With r²SCAN, we obtain for Na2PtF6 [P321] an effective LO phonon energy ħω_LO of 33 meV. With r²SCAN, we obtain for Pd2In2O7 [Fd-3m] an effective LO phonon energy ħω_LO of 40 meV. With r2SCAN+rVV10 and r2SCAN, we obtain for ZnGa2Te3S [P1] an effective LO phonon energy ħω_LO of 28 meV. Calculations on GaN [P42/mnm] with r²SCAN yield an effective LO phonon energy ħω_LO of 89 meV. Calculations on CaLaCuSe3 [#63] with r2SCAN+rVV10 and r2SCAN yield an effective LO phonon energy ħω_LO of 26 meV. With r²SCAN, we obtain for RbLaF4 [#62] an effective LO phonon energy ħω_LO of 45 meV. Calculations on Na2PdSe2 [#36] with r²SCAN yield an effective LO phonon energy ħω_LO of 21 meV. Calculations on BaAs2P [#12] with r2SCAN+rVV10 and r2SCAN yield an effective LO phonon energy ħω_LO of 16 meV. Calculations on Sr2RhSbO6 [P21/c] with r²SCAN yield an effective LO phonon energy ħω_LO of 56 meV.